DFT results

Crystal	Symmetry	Method	Result
Sc2BC2	No. 139	PET-OMAD-S (machine-learned potential)	unit cell volume (Z = 2) 115.2 Å³
Ta2Rh3	No. 139	PBEsol	unit cell volume 154.0 Å³; number of formula units Z 2; volume per atom 15.40 Å³
TaWS4	No. 187	optB88-vdW	unit cell volume 114.6 Å³; number of atoms in the cell 6
Co3RuSi8	No. 221	PET-OMat-S (machine-learned potential)	unit cell volume (12 atoms) 163.1 Å³
CsRb3TeHI	Imm2	PBEsol+D3(BJ)	unit cell volume 531.6 Å³; number of atoms in the cell 14
Cd6MgZnS8	No. 6	PET-OMat-S (machine-learned potential)	unit cell volume 400.0 Å³; number of formula units Z 1; volume per atom 25.00 Å³
Y4Pd3Ga	No. 25	r2SCAN	unit cell volume 181.5 Å³; number of atoms in the cell 8
LaNiRuB2	No. 119	r2SCAN	unit cell volume (Z = 2) 144.6 Å³
Hg3Bi4Sb2	No. 2	r2SCAN+rVV10	unit cell volume (Z = 2) 552.1 Å³; volume per atom 30.67 Å³
H4NF-III	-	r2SCAN	unit cell volume (6 atoms) 34.67 Å³
Mg7Zr	No. 225	EAM (force field)	unit cell volume (32 atoms) 700.8 Å³
α-BeH2	Ibam	SCAN	unit cell volume 277.9 Å³; number of formula units Z 12